Calculations on F-43m ZnTe(110) on Fm-3m PbTe(100) with r2SCAN+rVV10 with HSE06 band edges yield a conduction band step from the substrate to the film of 1.43 eV.
With r2SCAN meta-GGA, we obtain for MgZr2Ir3 (P4/mmm, No. 123) a formation enthalpy of -0.80 eV atom⁻¹.
With r2SCAN+U, we obtain for KNiPaO4 (Imma) an E(VB) − E(VB−1) in the spin channel of the valence-band maximum of 0.00 eV.
Calculations on LaMg2GaSn (I4mm) with r2SCAN meta-GGA yield a width of the energy range where the principal components of Re ε differ in sign of 0.00 eV and an average interband dielectric loss factor ε″ over the 800–2500 nm band of 27.
With r2SCAN meta-GGA, we obtain for Nb2RuMo4 (R3m, No. 160) a phonon-induced electrical resistivity parallel to the basal plane at room temperature of 32.04 micro-ohm cm, a phonon contribution to the c-axis resistivity at room temperature of 28.23 micro-ohm cm, an e-ph coupling constant of 0.601 and a conduction-electron mean free path at room temperature of 4.679 nm.
With r2SCAN meta-GGA, we obtain for BaIn2F8 (C2/m, No. 12) a mean Ba on-site force constant of 111 N/m, a mean In on-site force constant of 261 N/m and a mean F on-site force constant of 109 N/m.
Calculations on Ge5Si11 (P1) with HSE06 hybrid DFT yield a total magnetic moment per atom of 0.00 μB/atom.
With r2SCAN meta-GGA, we obtain for CsCaPdF6 (Imma) a mean atomic volume of 17.2 Å³ per atom.